## SrCoSO [#63]
MACE-MPA-0 (machine-learned potential) results
remark: not the ground state
volume of the conventional unit cell: 283.7 Å³
number of atoms in the cell: 16
volume per atom: 17.73 Å³

## Hg2Ag3 [C2/m]
DFT-r2SCAN results
volume of the conventional unit cell: 191.2 Å³
number of atoms in the cell: 10

## B2 CoAl [Pm-3m]
MACE-MPA-0 (machine-learned potential) results
volume of the conventional unit cell (2 atoms): 23.16 Å³

## Hf2IrPt5 [Pbam]
DFT-r2SCAN results
volume of the conventional unit cell: 254.7 Å³
number of atoms in the cell: 16

## AgVP2O7 [#14]
r2SCAN+U results
volume of the conventional unit cell (Z = 4): 527.1 Å³

## MgHg2Zn2S5 [#20]
DFT-PBEsol results
volume of the conventional unit cell: 890.3 Å³
number of atoms in the cell: 40

## ZrTl2Ga [I4/mmm]
HISS+SOC results
volume of the conventional unit cell (Z = 2): 170.4 Å³

## Ru4Al3Si [#229]
DFT (LDA) results
volume of the conventional unit cell: 202.1 Å³
number of atoms in the cell: 16
volume per atom: 12.63 Å³

## Li4Cu2Te3 [P-3m1]
r2SCAN+D4 results
volume of the conventional unit cell (9 atoms): 187.1 Å³
volume per atom: 20.79 Å³

## CoTe3 [#204]
DFT-r2SCAN results
volume of the conventional unit cell (32 atoms): 853.1 Å³

## Ca4Mg3Ga [#123]
DFT-r2SCAN results
volume of the conventional unit cell (8 atoms): 234.4 Å³

## YSc2N3 [#12]
PET-OMat-S (machine-learned potential) results
volume of the conventional unit cell (24 atoms): 303.4 Å³